{"compound": "Ca2YSbO6", "space_group": "R3", "method": "r2SCAN", "splitting of the top two valence bands [eV]": 0.02}
{"compound": "SiO₂(001) (I-42d)/tetragonal SnO₂(100) heterojunction", "method": "r2SCAN+rVV10 with HSE06 band edges", "hole barrier from SiO₂ into SnO₂ [eV]": -0.47, "electron barrier from SnO₂ into SiO₂ [eV]": 4.50}
{"compound": "amorphous (TiO₂)₀.₅₄₁(ZrO₂)₀.₃₇₈(Ta₂O₅)₀.₀₈₁", "method": "r2SCAN+rVV10", "remark": "a learned potential made the glass", "cv (harmonic, 100 K) [J g⁻¹ K⁻¹]": 0.181, "cv (harmonic, 150 K) [J g⁻¹ K⁻¹]": 0.289, "cv (harmonic, 200 K) [J g⁻¹ K⁻¹]": 0.374, "cv (harmonic, 250 K) [J g⁻¹ K⁻¹]": 0.438, "cv (harmonic, 300 K) [J g⁻¹ K⁻¹]": 0.485, "cv (harmonic, 400 K) [J g⁻¹ K⁻¹]": 0.546}
{"compound": "C14H11Cl2NO", "space_group": "Cc", "method": "r2SCAN+rVV10", "main component Vzz of the EFG tensor at O [×10²¹ V/m²]": -14.3, "asymmetry parameter of the electric field gradient at O": 0.38, "absolute value of eQV_zz/h at the oxygen nucleus [MHz]": 8.88, "max. NQR freq. (O) [MHz]": 2.59, "main component Vzz of the EFG tensor at N [×10²¹ V/m²]": -6.99, "asymmetry parameter of the electric field gradient at N": 0.37}
{"compound": "tetragonal Ga₄InAuY", "space_group": "P4/mmm, tetragonal", "method": "HSE06", "remark": "doubtful: differences from other cells or methods may come from unequal k-meshes, smearings or other settings", "density of states within about 0.2 eV of the Fermi energy [states/eV per atom]": 0.320}
{"compound": "rhombohedral In₄MnMgS₈", "space_group": "R3m, rhombohedral", "system": "evaluated at temperature T = 300 K", "method": "r2SCAN", "lattice thermal conductivity κL [W m-1 K-1]": 5.2, "isotopically pure lattice thermal conductivity [W m-1 K-1]": 5.2, "lattice thermal conductivity at a crystallite size of 100 nm [W m-1 K-1]": 2.3, "lattice heat diffusivity [mm²/s]": 3.0, "isochoric heat capacity per unit volume [MJ/(m³ K)]": 1.70, "heat-capacity-weighted anharmonic phonon linewidth as a percentage of frequency": 2.3}
{"compound": "orthorhombic NbTiP", "space_group": "Pnma, orthorhombic", "method": "r2SCAN", "perceptual lightness L*": 78, "color coordinate a*": 0.00, "CIELAB b*": 2, "CIELAB chroma C*": 2}
{"compound": "monoclinic HgIn₄SeTe₂", "space_group": "P2/m, monoclinic", "method": "LDA", "density of states within about 0.2 eV of the Fermi energy [states/eV per atom]": 0.417}
{"compound": "O3-NaTiS2", "space_group": "R-3m", "system": "neutral H interstitial, 28-atom cell, from the pure elements", "method": "rev-vdW-DF2", "remark": "doubtful: it includes the strain energy of another functional's geometry", "formation enthalpy [eV]": 1.07}
{"compound": "(10-10)-oriented hexagonal tungsten carbide surface", "method": "r2SCAN", "E_surf [J/m²]": 3.96, "measured": "WC (P-6m2): mean surface energy = 2.8 J/m²"}
{"compound": "rhombohedral IrAgTe₂", "space_group": "R-3m, rhombohedral", "method": "r2SCAN+rVV10 shifted to the HSE06 gap", "static refractive index n(0)": 3.43, "ion-clamped dielectric constant": 11.8, "n(589 nm)": 3.97, "Δn (long-wavelength limit)": 0.024, "birefringence value (Δn) at λ = 589 nm": 0.342, "energy at which direct absorption first reaches 1 per micrometre [eV]": 1.67}
{"compound": "trigonal Al₂TiLa₃O₉", "space_group": "P-3m1, trigonal", "method": "PBEsol", "density of states within about 0.4 eV of the Fermi energy [states/eV per atom]": 0.338, "degree of spin polarisation around EF [%]": 44.41, "maximum atom-resolved spin moment [μ_B]": 0.511}
{"compound": "(0001)-oriented rhombohedral Sn₂K₂O₃ surface", "system": "terminated by half a layer of K, with Sn beneath", "method": "r2SCAN", "E_surf [J/m²]": 0.29}
{"compound": "C18H14O", "space_group": "P21", "method": "r2SCAN+rVV10", "electron DOS mass mde [m₀]": 4.6, "electron effective density of states (Nc) at 300 K [cm⁻³]": 2.5e+20, "gap to the next-higher conduction band [eV]": 0.00, "hole effective mass mh* [m₀]": 1.4, "m*_DOS,h [m₀]": 3.4, "effective DOS Nv (T = 300 K) [cm⁻³]": 1.6e+20}
{"compound": "orthorhombic Lu₂BaO₄", "space_group": "Cmcm, orthorhombic", "method": "DD-r2SCANH with spin-orbit coupling", "calculated E_gap [eV]": 5.40}
{"compound": "cubic VTiO₃", "space_group": "Pm-3m, cubic", "method": "r2SCAN", "remark": "not the ground state; doubtful", "V/N [Å³ per atom]": 10.5}